Simulation summary

At the r²SCAN+rVV10 level, Sn4SO2Se3Te2 in Pm shows a density of states within about 0.4 eV of the Fermi level of 0.176 states/eV per atom. At the r²SCAN with HSE06 band edges level, the MoIr/InP(110) interface (remark: this method failed its lab check) shows an electron barrier of 0.24 eV and a hole barrier of 1.10 eV. According to r²SCAN+rVV10, La₂CuSe in Cmcm has a nearest neighbours (Cu–Cu) of 2.71 Å and a nearest neighbours (La–Se) of 3.01 Å. According to r2SCAN, HfTi₃N₄ in Cmmm has a spin polarisation of the current, negative for the minority spin of 0.00 %, a lowest plasma frequency of any direction of 6.61 eV, a highest plasma frequency of any direction of 6.95 eV, a resistivity times mean free path of 7.3 10⁻¹⁶ Ω m², a resistivity times mean free path, along the best axis of 7.1 10⁻¹⁶ Ω m² and a resistivity times mean free path, along the worst axis of 7.6 10⁻¹⁶ Ω m². At the r2SCAN level, Cs₂LiAsO₄ in Cmc2₁ shows a largest longitudinal e of 0.04 C/m², a largest longitudinal d of 2.8 pC/N, a largest shear d of 6.8 pC/N, a size of hydrostatic d of 0.5 pC/N, a largest longitudinal g of 37.8 mV m/N and a largest thickness coupling k2 of 0.1 %. At the r²SCAN+rVV10 level, RbK₂Au₃P₂ in R3̄m shows a shear modulus of 12 GPa and a Young's modulus of 33 GPa. According to r2SCAN, magnesium fluoride in I4₁/amd has an elastic constant (C11) of 199 GPa, an elastic constant (C12) of 36.0 GPa, an elastic constant (C13) of 46.7 GPa, an elastic constant (C33) of 96.1 GPa, an elastic constant (C44) of 21.9 GPa and an elastic constant (C66) of 27.3 GPa. At the SevenNet-l3i5 (machine-learned potential) level, Pd8AuZn2 in C2/m shows a lowest optical phonon at the zone centre (negative if imaginary) of 68.27 cm⁻¹. According to HSE06, Fr(O₂)₄ in Immm has a calculated least direct gap of 1.74 eV and a calculated band gap with spin-orbit coupling of 1.04 eV. According to r²SCAN+U, RaFe2AmO5 in P4/nmm has an energy above hull of 12 meV/atom, a density of 8.78 g/cm³ and a formation energy with spin-orbit coupling of -2.408 eV/atom. At the r2SCAN level, Au₆Ga₂Sb in C2/m shows a resistivity times mean free path along worst axis of 19.3 ×10⁻¹⁶ Ω m². According to r2SCAN, the (10-14) surface of Zr2InN in R-3m (ending in Zr over InN) has a tensile surface stress averaged over directions of 2.5 N/m.